First-principles data

r²SCAN+rVV10 predicts that Al2SbAs (space group I-42d) has a formation energy of -0.4 eV/atom.
r2SCAN meta-GGA predicts that Sr6RhRu2O12 (space group C2/m) has a bulk-to-shear modulus ratio of 1.88, a longitudinal sound velocity of 6.39 km s⁻¹, a speed of sound (transverse waves) of 3.57 km s⁻¹, a mean acoustic wave velocity of 3.97 km s⁻¹, a θ<sub>D</sub> of 494 K and a κ<sub>L</sub>,min of 1.3 W/mK.
r2SCAN meta-GGA gives KCrO3Cl (space group P21/c) a mean vibrational wavenumber of the K sublattice of 107 1/cm, a mean vibrational wavenumber of the Cr sublattice of 415 1/cm, a mean vibrational wavenumber of the Cl sublattice of 163 1/cm and a mean vibrational wavenumber of the O sublattice of 421 1/cm.
r²SCAN+rVV10 predicts that Cs<sub>4</sub>HCl<sub>2</sub>F (space group P2/m) has a mean atomic volume of 34 Å^3/atom.
r²SCAN+rVV10 shifted to the HSE06 gap predicts that C<sub>10</sub>H<sub>9</sub>I<sub>3</sub>N<sub>2</sub> (space group P-1) has a refractive index at 589 nm in a direction 22° from the a axis of 1.76, a refractive index at 589 nm at 39° to the c axis of 2.07 and a 589 nm refractive index along an indicatrix axis inclined at 4° to b of 4.30.
r2SCAN meta-GGA predicts that InAl5P2Bi4 (space group Cm) has a theoretical density of 5.537 g cm⁻³, an average distance from each atom to its closest neighbor of 2.551 Å, a unit cell dimension a of 18.88 Å, a b-axis length of 4.316 Å, a lattice parameter c of 8.693 Å and an angle β between the conventional lattice vectors a and c of 103.7 deg.
DD-RSH-CAM predicts that a missing oxygen atom in rutile TiO<sub>2</sub> (remark: further charges may be stable) has an emission linewidth at 300 K for hole capture by the +1 charge state of 0.72 eV.
SevenNet-0 (machine-learned potential) gives Rh<sub>3</sub>Pt<sub>3</sub>Au<sub>2</sub>Zn<sub>4</sub> (space group I4/mmm) (under uniaxial strain of -2.4% in the [001] direction) a lowest zone-center optical phonon frequency (negative if imaginary) of 56.31 1/cm.
r2SCAN meta-GGA predicts that YMnFeO4 (space group P4122) has a calculated minimum direct band gap of 1.06 eV.
r2SCAN meta-GGA gives V<sub>6</sub>RhSn (space group Pm-3) a DOS at the Fermi level of 0.89 per eV per atom.
r2SCAN meta-GGA predicts that CaScIn (space group Pnma) has a mean Bader basin volume V<sub>Bader</sub> of Ca of 16.4 Å^3, a mean Bader basin volume V<sub>Bader</sub> of Sc of 16.2 Å^3 and a mean Bader basin volume V<sub>Bader</sub> of In of 51.6 Å^3.
r2SCAN meta-GGA predicts that phosgenite (Pb<sub>2</sub>(CO<sub>3</sub>)Cl<sub>2</sub>) has an ω<sub>max</sub> of 1572 1/cm, a frequency of the highest longitudinal optical (LO) mode at the Γ point of 1572 1/cm, an average phonon frequency ⟨ω⟩ of 350 1/cm, a Θ<sub>D</sub> from the first moment of the phonon DOS of 672 K, a max. phononic bandgap width of 305 1/cm and a ZPE of 65.1 meV/atom.
HSE06 hybrid DFT predicts that MgSi (space group Pnma) has a calculated VBM–CBM gap of 0.0 eV.
r2SCAN meta-GGA gives ReOs (space group Pmma) a formation energy of -0.1 eV/atom.
r2SCAN meta-GGA gives Na<sub>3</sub>GaB<sub>4</sub>O<sub>9</sub> (space group P2<sub>1</sub>/m) an rms vibrational amplitude of B in the a direction at 298 K of 0.082 Å, a B rms displacement from equilibrium along b, ⟨u_b²⟩^(1/2), at 298 K of 0.080 Å, a u<sub>rms</sub> of B along c at 298 K of 0.078 Å, an rms vibrational amplitude of O in the a direction at 298 K of 0.090 Å, an O rms displacement from equilibrium along b, ⟨u_b²⟩^(1/2), at 298 K of 0.093 Å and a u<sub>rms</sub> of O along c at 298 K of 0.085 Å.
r2SCAN meta-GGA predicts that rocksalt CdS (space group Fm-3m) has a S rms displacement ⟨u²⟩^(1/2) per Cartesian component at 0 K of 5.7 pm, a S rms displacement ⟨u²⟩^(1/2) per Cartesian component at 300 K of 11.1 pm, a Cd rms displacement ⟨u²⟩^(1/2) per Cartesian component at 0 K of 4.3 pm and a Cd rms displacement ⟨u²⟩^(1/2) per Cartesian component at 300 K of 10.5 pm.